Compound; Case; Functional; Remark; Result
amorphous La2Si2O7; S on O's site; hybrid DFT (HSE06); "this method missed its lab check; a learned potential made the glass"; "SD of vertical charge transition level from E_VBM across defect sites (q: +2 → +1) 0.28 eV; SD of vertical charge transition level from E_VBM across defect sites (q: +1 → 0) 0.48 eV; SD of vertical charge transition level from E_VBM across defect sites (q: -1 → 0) 0.79 eV"
a-La2Hf2O7; germanium at the hafnium position; hybrid DFT (HSE06); "this method missed its lab check; a learned potential made the glass"; "SD of vertical charge transition level from E_VBM across defect sites (q: +1 → 0) 0.32 eV; SD of vertical charge transition level from E_VBM across defect sites (q: -1 → 0) 0.44 eV; SD of vertical charge transition level from E_VBM across defect sites (q: -1 → -2) 0.35 eV; SD of vertical charge transition level from E_VBM across defect sites (q: -2 → -1) 0.25 eV"
a-Si2N2O; gadolinium at the silicon position; hybrid DFT (HSE06); "this method missed its lab check in oxides; a learned potential made the glass"; SD of vertical charge transition level from E_VBM across defect sites (q: 0 → -1) 0.09 eV
a-ZrO2; platinum at the zirconium position; hybrid DFT (HSE06); "this method missed its lab check; a learned potential made the glass"; "SD of vertical charge transition level from E_VBM across defect sites (q: +1 → 0) 0.24 eV; SD of vertical charge transition level from E_VBM across defect sites (q: 0 → +1) 0.17 eV; SD of vertical charge transition level from E_VBM across defect sites (q: 0 → -1) 0.23 eV; SD of vertical charge transition level from E_VBM across defect sites (q: -1 → 0) 0.36 eV; SD of vertical charge transition level from E_VBM across defect sites (q: -1 → -2) 0.62 eV; SD of vertical charge transition level from E_VBM across defect sites (q: -2 → -1) 0.45 eV"